DFT results

GGA-PBE gives Heusler Ni₂MnSn a total spin moment per formula unit of 4.14 μB.

r2SCAN+rVV10 gives TlRhTe₂ (R3̄m) a net magnetic moment of 0.00 μB/formula unit.